DFT results

Cu₂Si₂Sr in I4/mmm, #139 by PBEsol → conventional cell volume 168.8 Å³, number of formula units Z 2, volume per atom 16.88 Å³
Ge₅Pb in P2₁, #4 by SCAN → conventional cell volume 278.8 Å³, number of formula units Z 2, volume per atom 23.23 Å³
NaSbS2 in Pna21 by HSE06+D3 → cell volume 364.6 Å³, number of formula units Z 4
M'-yttrium tantalate in P2/c, #13 by PBE → unit cell volume (Z = 2) 150.9 Å³